Simulation summary

Formula  Symmetry  Functional  Result
Bi₄PtRh  P2₁/c, no. 14  r²SCAN+rVV10  shortest Rh–Bi distance 2.72 Å; shortest Pt–Bi distance 2.78 Å
PdLa₈Ge₅  I4̄, no. 82  DFT-r2SCAN  shortest La–Pd distance 2.98 Å; shortest La–Ge distance 3.05 Å
NiPdP  P-62m  DFT-r2SCAN  shortest Ni–P distance 2.27 Å; shortest Pd–P distance 2.42 Å
Pt₉RhV₂  P4/mmm, no. 123  DFT-r2SCAN  shortest V–Pt distance 2.69 Å; nearest-neighbour spacing d(Pt–Pt) 2.74 Å; shortest Rh–Pt distance 2.75 Å
In₅Pd  Pmma, no. 51  DFT-r2SCAN  shortest Pd–In distance 2.68 Å
Ga₃Zr₇Hf₃Sb₃  P6̄2m, no. 189  DFT-r2SCAN  nearest-neighbour spacing d(Zr–Zr) 2.76 Å; shortest Zr–Ga distance 2.82 Å; shortest Hf–Sb distance 2.86 Å
Co₆SrO₁₁  P6₃/mmc, no. 194  r²SCAN+U  shortest Co–O distance 1.85 Å; shortest Sr–O distance 2.67 Å
ordered Cs₀.₅Rb₀.₅H  P4/mmm, no. 123  r²SCAN+rVV10  shortest Cs–H distance 3.07 Å; shortest Rb–H distance 3.07 Å
In₅RhY  P4/mmm, no. 123  DFT-r2SCAN  shortest Rh–In distance 2.75 Å; nearest-neighbour spacing d(In–In) 2.95 Å; shortest Y–In distance 3.23 Å
Ag₃SbTe₃  R3̄, no. 148  r²SCAN+rVV10  shortest Ag–Te distance 2.81 Å; shortest Sb–Te distance 3.05 Å
ScLaSi₃  Cmcm, no. 63  DFT-r2SCAN  nearest-neighbour spacing d(Si–Si) 2.34 Å; shortest Sc–Si distance 2.71 Å; shortest La–Si distance 3.12 Å
C18H10Cd2N4O12  C2/m  r²SCAN+rVV10  shortest O–H distance 0.98 Å; shortest C–H distance 1.08 Å; shortest C–O distance 1.24 Å; shortest C–N distance 1.33 Å; shortest Cd–O distance 2.39 Å
Cu₄PtHf  F4̄3m, no. 216  DFT-r2SCAN  nearest-neighbour spacing d(Cu–Cu) 2.40 Å; shortest Hf–Cu distance 2.83 Å; shortest Pt–Cu distance 2.83 Å
Pd₉V₂Nb  P4/mmm, no. 123  DFT-r2SCAN  shortest V–Pd distance 2.69 Å; shortest Nb–Pd distance 2.75 Å; nearest-neighbour spacing d(Pd–Pd) 2.75 Å
C₁₂H₂₃N₂P  Cmc2₁, no. 36  r²SCAN+rVV10  shortest H–N distance 1.02 Å; shortest C–H distance 1.08 Å; shortest C–N distance 1.17 Å; nearest-neighbour spacing d(C–C) 1.37 Å; shortest P–N distance 1.73 Å
CuCs₄P₂Cl₁₂  C2/m, no. 12  r²SCAN+rVV10  shortest P–Cl distance 2.14 Å; shortest Cu–Cl distance 2.29 Å; shortest Cs–Cl distance 3.46 Å
MnLaSb₃  Pbcm, no. 57  r²SCAN+rVV10  shortest Mn–Sb distance 2.72 Å; nearest-neighbour spacing d(Sb–Sb) 3.10 Å; shortest La–Sb distance 3.32 Å
V₇Ti₅  P3̄m1, no. 164  DFT-r2SCAN  nearest-neighbour spacing d(V–V) 2.43 Å; shortest Ti–V distance 2.63 Å; nearest-neighbour spacing d(Ti–Ti) 2.96 Å
Ca2InGa  P4/mmm  DFT-r2SCAN  shortest Ca–Ga distance 3.25 Å; shortest Ca–In distance 3.25 Å
ordered SnSe₁.₅S₀.₅  Pmn2₁, no. 31  r²SCAN+rVV10  shortest Sn–S distance 2.60 Å; shortest Sn–Se distance 2.69 Å
CuRa₂Si₂O₇  P4̄2₁m, no. 113  DFT-r2SCAN  shortest Si–O distance 1.60 Å; shortest Cu–O distance 1.96 Å; shortest Ra–O distance 2.69 Å
YLi₂AtO₆  R3̄, no. 148  DFT-r2SCAN  shortest Li–O distance 1.96 Å; shortest At–O distance 1.99 Å; shortest Y–O distance 2.27 Å
SnTi₄C₂Te  P6̄m2, no. 187  DFT-r2SCAN  shortest Ti–C distance 2.16 Å; shortest Ti–Te distance 2.81 Å; shortest Ti–Sn distance 2.98 Å
CuLaCaTe₂Se  Cmcm, no. 63  r²SCAN+rVV10  shortest Cu–Se distance 2.56 Å; shortest Cu–Te distance 2.62 Å; shortest La–Se distance 3.01 Å; shortest Ca–Se distance 3.03 Å
MgSeO₄  Pnma, no. 62  DFT-r2SCAN  shortest Se–O distance 1.63 Å; shortest Mg–O distance 1.99 Å
VAg₃Cl₂F₆  C2/m, no. 12  DFT-r2SCAN  shortest V–F distance 1.79 Å; shortest Ag–Cl distance 2.46 Å
NpMg₂Li₃S₆  C2/m, no. 12  DFT-r2SCAN  shortest Np–S distance 2.60 Å; shortest Mg–S distance 2.61 Å; shortest Li–S distance 2.65 Å
LuHoCs₂S₄  P3̄m1, no. 164  r²SCAN+rVV10  shortest Lu–S distance 2.72 Å; shortest Ho–S distance 2.74 Å; shortest Cs–S distance 3.44 Å
C₁₃H₁₅Cl₂NO₃Ru  P1̄, no. 2  r²SCAN+rVV10  shortest H–O distance 0.97 Å; shortest N–H distance 1.02 Å; shortest H–C distance 1.08 Å; shortest C–O distance 1.22 Å; nearest-neighbour spacing d(C–C) 1.38 Å; shortest H–Cl distance 2.14 Å
ZnZrSc₂  P4/mmm, no. 123  DFT-r2SCAN  shortest Sc–Zn distance 2.90 Å; shortest Sc–Zr distance 3.22 Å
MnFeP₂O₈  Pmc2₁, no. 26  r²SCAN+U  shortest P–O distance 1.51 Å; shortest Mn–O distance 1.86 Å; shortest Fe–O distance 1.92 Å
PtKCl₆  C2/c, no. 15  r²SCAN+rVV10  shortest Pt–Cl distance 2.31 Å; shortest K–Cl distance 3.26 Å